Computed values

Formula  Space group  Functional  Remark  Result
Mg2Au8In  Immm  DFT-r2SCAN  -  g(E_F) 0.26 per eV per atom
MgFe5V6O24  P-1, #2  r²SCAN+U  the magnetic order is undecided  largest local moment 3.98 μ_B; J_s 0.11 T; energy change from FM to the most stable non-FM ordering -19 meV per magnetic atom
In3Se2  C2/m  HISS  -  cell volume per atom 27.0 A^3/atom
Fe2PtGe  P4/mmm, #123  DFT-r2SCAN  -  avg. Bader vol. (Fe) 10.9 Å^3; avg. Bader vol. (Pt) 18.8 Å^3; avg. Bader vol. (Ge) 13.8 Å^3